Computed values

AsS2 in P21, electrons; HSE06 + SOC; 900 K Seebeck coefficient when doped to 1e+18 carriers per cubic centimeter: -658 uV/K; 900 K Seebeck coefficient when doped to 1e+19 carriers per cubic centimeter: -460 uV/K; 900 K Seebeck coefficient when doped to 1e+20 carriers per cubic centimeter: -268 uV/K; 900 K Seebeck coefficient when doped to 1e+21 carriers per cubic centimeter: -100 uV/K
LaV3O9 in C2221, holes; r2SCAN + SOC; 900 K Seebeck coefficient when doped to 1e+18 carriers per cubic centimeter: 782 uV/K; 900 K Seebeck coefficient when doped to 1e+19 carriers per cubic centimeter: 583 uV/K; 900 K Seebeck coefficient when doped to 1e+20 carriers per cubic centimeter: 384 uV/K; 900 K Seebeck coefficient when doped to 1e+21 carriers per cubic centimeter: 182 uV/K
Lu1 Te2 Tl1 in #166, holes; HSE06 + SOC; 900 K Seebeck coefficient when doped to 1e+18 carriers per cubic centimeter: 346 uV/K; 900 K Seebeck coefficient when doped to 1e+19 carriers per cubic centimeter: 235 uV/K; 900 K Seebeck coefficient when doped to 1e+20 carriers per cubic centimeter: 90 uV/K
As1 F1 O4 Ti1 in #15, conduction electrons; r2SCAN + SOC; 900 K Seebeck coefficient when doped to 1e+18 carriers per cubic centimeter: -834 uV/K; 900 K Seebeck coefficient when doped to 1e+19 carriers per cubic centimeter: -636 uV/K; 900 K Seebeck coefficient when doped to 1e+20 carriers per cubic centimeter: -437 uV/K; 900 K Seebeck coefficient when doped to 1e+21 carriers per cubic centimeter: -242 uV/K
Ag1 In1 O8 S2 in #12, holes; HSE06 + SOC (remark: The holes are so heavy that they may hop rather than move in bands, which the calculation assumes); 900 K Seebeck coefficient when doped to 1e+18 carriers per cubic centimeter: 822 uV/K; 900 K Seebeck coefficient when doped to 1e+19 carriers per cubic centimeter: 624 uV/K; 900 K Seebeck coefficient when doped to 1e+20 carriers per cubic centimeter: 425 uV/K; 900 K Seebeck coefficient when doped to 1e+21 carriers per cubic centimeter: 223 uV/K
Ca1 Ga2 S2 Se2 in #66, holes; HSE06 + SOC; 900 K Seebeck coefficient when doped to 1e+18 carriers per cubic centimeter: 679 uV/K; 900 K Seebeck coefficient when doped to 1e+19 carriers per cubic centimeter: 481 uV/K; 900 K Seebeck coefficient when doped to 1e+20 carriers per cubic centimeter: 286 uV/K; 900 K Seebeck coefficient when doped to 1e+21 carriers per cubic centimeter: 118 uV/K
Cs2 O8 S2 in #14, holes; r2SCAN + SOC (remark: The holes are so heavy that they may hop rather than move in bands, which the calculation assumes); 900 K Seebeck coefficient when doped to 1e+18 carriers per cubic centimeter: 890 uV/K; 900 K Seebeck coefficient when doped to 1e+19 carriers per cubic centimeter: 692 uV/K; 900 K Seebeck coefficient when doped to 1e+20 carriers per cubic centimeter: 493 uV/K; 900 K Seebeck coefficient when doped to 1e+21 carriers per cubic centimeter: 295 uV/K
Ba2Hf3O8 in C2/m, holes; r2SCAN + SOC; 900 K Seebeck coefficient when doped to 1e+18 carriers per cubic centimeter: 850 uV/K; 900 K Seebeck coefficient when doped to 1e+19 carriers per cubic centimeter: 652 uV/K; 900 K Seebeck coefficient when doped to 1e+20 carriers per cubic centimeter: 453 uV/K; 900 K Seebeck coefficient when doped to 1e+21 carriers per cubic centimeter: 254 uV/K
alpha-Zn3(PO4)2, holes; r2SCAN + SOC; 900 K Seebeck coefficient when doped to 1e+18 carriers per cubic centimeter: 829 uV/K; 900 K Seebeck coefficient when doped to 1e+19 carriers per cubic centimeter: 630 uV/K; 900 K Seebeck coefficient when doped to 1e+20 carriers per cubic centimeter: 433 uV/K; 900 K Seebeck coefficient when doped to 1e+21 carriers per cubic centimeter: 240 uV/K
Ag2SiS3 in Cmc21, holes; HSE06 + SOC; 900 K Seebeck coefficient when doped to 1e+18 carriers per cubic centimeter: 679 uV/K; 900 K Seebeck coefficient when doped to 1e+19 carriers per cubic centimeter: 481 uV/K; 900 K Seebeck coefficient when doped to 1e+20 carriers per cubic centimeter: 286 uV/K; 900 K Seebeck coefficient when doped to 1e+21 carriers per cubic centimeter: 122 uV/K
Ge1 Rb2 Se3 in #12, conduction electrons; r2SCAN + SOC; 900 K Seebeck coefficient when doped to 1e+18 carriers per cubic centimeter: -658 uV/K; 900 K Seebeck coefficient when doped to 1e+19 carriers per cubic centimeter: -460 uV/K; 900 K Seebeck coefficient when doped to 1e+20 carriers per cubic centimeter: -265 uV/K; 900 K Seebeck coefficient when doped to 1e+21 carriers per cubic centimeter: -87 uV/K
ordered CuGaSe1.5S0.5 in #5, conduction electrons; HSE06 + SOC; 900 K Seebeck coefficient when doped to 1e+18 carriers per cubic centimeter: -389 uV/K; 900 K Seebeck coefficient when doped to 1e+19 carriers per cubic centimeter: -202 uV/K; 900 K Seebeck coefficient when doped to 1e+20 carriers per cubic centimeter: -74 uV/K
Ga2 Mo1 O6 in #136, holes; HSE06 + SOC; 900 K Seebeck coefficient when doped to 1e+18 carriers per cubic centimeter: 710 uV/K; 900 K Seebeck coefficient when doped to 1e+19 carriers per cubic centimeter: 512 uV/K; 900 K Seebeck coefficient when doped to 1e+20 carriers per cubic centimeter: 316 uV/K; 900 K Seebeck coefficient when doped to 1e+21 carriers per cubic centimeter: 144 uV/K
Li1 Mg1 N1 in #62, conduction electrons; r2SCAN + SOC; 900 K Seebeck coefficient when doped to 1e+18 carriers per cubic centimeter: -630 uV/K; 900 K Seebeck coefficient when doped to 1e+19 carriers per cubic centimeter: -432 uV/K; 900 K Seebeck coefficient when doped to 1e+20 carriers per cubic centimeter: -240 uV/K; 900 K Seebeck coefficient when doped to 1e+21 carriers per cubic centimeter: -86 uV/K
fluoro-tremolite Ca2Mg5Si8O22F2, conduction electrons; r2SCAN + SOC; 900 K Seebeck coefficient when doped to 1e+18 carriers per cubic centimeter: -542 uV/K; 900 K Seebeck coefficient when doped to 1e+19 carriers per cubic centimeter: -346 uV/K; 900 K Seebeck coefficient when doped to 1e+20 carriers per cubic centimeter: -163 uV/K
ordered Mg0.25Cd0.75Te in #121, holes; HSE06 + SOC; 900 K Seebeck coefficient when doped to 1e+18 carriers per cubic centimeter: 638 uV/K; 900 K Seebeck coefficient when doped to 1e+19 carriers per cubic centimeter: 440 uV/K; 900 K Seebeck coefficient when doped to 1e+20 carriers per cubic centimeter: 249 uV/K; 900 K Seebeck coefficient when doped to 1e+21 carriers per cubic centimeter: 97 uV/K
Ba3(PSe4)(PO4) in P-1, holes; HSE06 + SOC; 900 K Seebeck coefficient when doped to 1e+18 carriers per cubic centimeter: 621 uV/K; 900 K Seebeck coefficient when doped to 1e+19 carriers per cubic centimeter: 423 uV/K; 900 K Seebeck coefficient when doped to 1e+20 carriers per cubic centimeter: 228 uV/K; 900 K Seebeck coefficient when doped to 1e+21 carriers per cubic centimeter: 71 uV/K
O9 P3 Sc1 in #9, holes; r2SCAN + SOC (remark: The holes are so heavy that they may hop rather than move in bands, which the calculation assumes); 900 K Seebeck coefficient when doped to 1e+18 carriers per cubic centimeter: 798 uV/K; 900 K Seebeck coefficient when doped to 1e+19 carriers per cubic centimeter: 599 uV/K; 900 K Seebeck coefficient when doped to 1e+20 carriers per cubic centimeter: 400 uV/K; 900 K Seebeck coefficient when doped to 1e+21 carriers per cubic centimeter: 200 uV/K
Ba1 O6 P2 in #19, holes; r2SCAN + SOC (remark: The holes are so heavy that they may hop rather than move in bands, which the calculation assumes); 900 K Seebeck coefficient when doped to 1e+18 carriers per cubic centimeter: 814 uV/K; 900 K Seebeck coefficient when doped to 1e+19 carriers per cubic centimeter: 615 uV/K; 900 K Seebeck coefficient when doped to 1e+20 carriers per cubic centimeter: 416 uV/K; 900 K Seebeck coefficient when doped to 1e+21 carriers per cubic centimeter: 215 uV/K
BaCdPF in P4/nmm, holes; r2SCAN + SOC; 900 K Seebeck coefficient when doped to 1e+18 carriers per cubic centimeter: 704 uV/K; 900 K Seebeck coefficient when doped to 1e+19 carriers per cubic centimeter: 506 uV/K; 900 K Seebeck coefficient when doped to 1e+20 carriers per cubic centimeter: 308 uV/K; 900 K Seebeck coefficient when doped to 1e+21 carriers per cubic centimeter: 114 uV/K
BaAgSeF in P4/nmm, electrons; HSE06 + SOC; 900 K Seebeck coefficient when doped to 1e+18 carriers per cubic centimeter: -497 uV/K; 900 K Seebeck coefficient when doped to 1e+19 carriers per cubic centimeter: -302 uV/K; 900 K Seebeck coefficient when doped to 1e+20 carriers per cubic centimeter: -129 uV/K
C3 Er2 Mo2 in #12, holes; r2SCAN + SOC (remark: The undoped crystal's own electrons and holes change the coefficient by 10 μV/K or more up to 10²¹ per cm³ at 300 K, up to 10²¹ at 600 K and up to 10²¹ at 900 K, and the second set's often at heavier doping and lower temperature too. Those values, of which some even have their sign reversed, hang on the overlap, and on giving electrons and holes the same relaxation time. r2SCAN can close a real gap); 900 K Seebeck coefficient when doped to 1e+18 carriers per cubic centimeter: -15 uV/K; 900 K Seebeck coefficient when doped to 1e+19 carriers per cubic centimeter: -15 uV/K; 900 K Seebeck coefficient when doped to 1e+20 carriers per cubic centimeter: -15 uV/K; 900 K Seebeck coefficient when doped to 1e+21 carriers per cubic centimeter: -9 uV/K
Ba3V4O13 in C2/c, holes; r2SCAN + SOC (remark: The holes are so heavy that they may hop rather than move in bands, which the calculation assumes); 900 K Seebeck coefficient when doped to 1e+18 carriers per cubic centimeter: 794 uV/K; 900 K Seebeck coefficient when doped to 1e+19 carriers per cubic centimeter: 596 uV/K; 900 K Seebeck coefficient when doped to 1e+20 carriers per cubic centimeter: 397 uV/K; 900 K Seebeck coefficient when doped to 1e+21 carriers per cubic centimeter: 194 uV/K
chalcopyrite CuAlTe2, conduction electrons; r2SCAN + SOC; 900 K Seebeck coefficient when doped to 1e+18 carriers per cubic centimeter: -731 uV/K; 900 K Seebeck coefficient when doped to 1e+19 carriers per cubic centimeter: -533 uV/K; 900 K Seebeck coefficient when doped to 1e+20 carriers per cubic centimeter: -337 uV/K; 900 K Seebeck coefficient when doped to 1e+21 carriers per cubic centimeter: -157 uV/K
PrCuSn in P63/mmc, electrons; hybrid DFT (HSE06); 900 K Seebeck coefficient when doped to 1e+18 carriers per cubic centimeter: -21 uV/K; 900 K Seebeck coefficient when doped to 1e+19 carriers per cubic centimeter: -21 uV/K; 900 K Seebeck coefficient when doped to 1e+20 carriers per cubic centimeter: -22 uV/K; 900 K Seebeck coefficient when doped to 1e+21 carriers per cubic centimeter: -25 uV/K
CdSnGeAsP in P1, holes; r2SCAN + SOC (remark: The undoped crystal's own electrons and holes change the coefficient by 10 μV/K or more up to 10²⁰ per cm³ at 300 K, up to 10²⁰ at 600 K and up to 10²⁰ at 900 K, and the second set's often at heavier doping and lower temperature too. Those values, of which some even have their sign reversed, hang on the overlap, and on giving electrons and holes the same relaxation time. r2SCAN can close a real gap. HSE06 gives these bands a gap of 0.04 eV); 900 K Seebeck coefficient when doped to 1e+18 carriers per cubic centimeter: -36 uV/K; 900 K Seebeck coefficient when doped to 1e+19 carriers per cubic centimeter: -30 uV/K; 900 K Seebeck coefficient when doped to 1e+20 carriers per cubic centimeter: 28 uV/K; 900 K Seebeck coefficient when doped to 1e+21 carriers per cubic centimeter: 86 uV/K
Cl2 O5 Sb4 in #14, holes; HSE06 + SOC; 900 K Seebeck coefficient when doped to 1e+18 carriers per cubic centimeter: 587 uV/K; 900 K Seebeck coefficient when doped to 1e+19 carriers per cubic centimeter: 390 uV/K; 900 K Seebeck coefficient when doped to 1e+20 carriers per cubic centimeter: 210 uV/K; 900 K Seebeck coefficient when doped to 1e+21 carriers per cubic centimeter: 106 uV/K
Cs2 F6 Ge1 in #225, conduction electrons; r2SCAN + SOC; 900 K Seebeck coefficient when doped to 1e+18 carriers per cubic centimeter: -571 uV/K; 900 K Seebeck coefficient when doped to 1e+19 carriers per cubic centimeter: -374 uV/K; 900 K Seebeck coefficient when doped to 1e+20 carriers per cubic centimeter: -187 uV/K
Ca2 Hf1 O4 in #55, conduction electrons; HSE06 + SOC; 900 K Seebeck coefficient when doped to 1e+18 carriers per cubic centimeter: -599 uV/K; 900 K Seebeck coefficient when doped to 1e+19 carriers per cubic centimeter: -402 uV/K; 900 K Seebeck coefficient when doped to 1e+20 carriers per cubic centimeter: -213 uV/K; 900 K Seebeck coefficient when doped to 1e+21 carriers per cubic centimeter: -78 uV/K
monoclinic Y4Al2O9, holes; r2SCAN + SOC (remark: The holes are so heavy that they may hop rather than move in bands, which the calculation assumes); 900 K Seebeck coefficient when doped to 1e+18 carriers per cubic centimeter: 858 uV/K; 900 K Seebeck coefficient when doped to 1e+19 carriers per cubic centimeter: 660 uV/K; 900 K Seebeck coefficient when doped to 1e+20 carriers per cubic centimeter: 462 uV/K; 900 K Seebeck coefficient when doped to 1e+21 carriers per cubic centimeter: 263 uV/K
Al1 As2 K1 O7 in #2, holes; r2SCAN + SOC (remark: The holes are so heavy that they may hop rather than move in bands, which the calculation assumes); 900 K Seebeck coefficient when doped to 1e+18 carriers per cubic centimeter: 795 uV/K; 900 K Seebeck coefficient when doped to 1e+19 carriers per cubic centimeter: 597 uV/K; 900 K Seebeck coefficient when doped to 1e+20 carriers per cubic centimeter: 398 uV/K; 900 K Seebeck coefficient when doped to 1e+21 carriers per cubic centimeter: 199 uV/K
O6 Re2 Sb1 in #15, conduction electrons; HSE06 + SOC; 900 K Seebeck coefficient when doped to 1e+18 carriers per cubic centimeter: -5 uV/K; 900 K Seebeck coefficient when doped to 1e+19 carriers per cubic centimeter: -5 uV/K; 900 K Seebeck coefficient when doped to 1e+20 carriers per cubic centimeter: -5 uV/K; 900 K Seebeck coefficient when doped to 1e+21 carriers per cubic centimeter: 2 uV/K